DFT results

Compound; Space group; Method; Spacing between the uppermost valence band and the next one of like spin [eV]
C12H17ClN3O6; Fdd2; r2SCAN+rVV10; 1.47
Gd2HfS5; Pnma; r²SCAN; 0.15
BaMn(CO3)2; R-3; r2SCAN+U; 0.18
TlMnO3; C2/c; r2SCAN+U; 0.30